Compound & Theory & Remark & n-type Schottky barrier [eV] & p-type Schottky barrier [eV] \\
\hline
cubic ScSe(100) deposited on tetragonal WO$_{3}$(001) & r²SCAN+rVV10 with HSE06 band edges & this method failed a lab check: a barrier's change between two metals on one substrate & -0.815 & 2.48 \\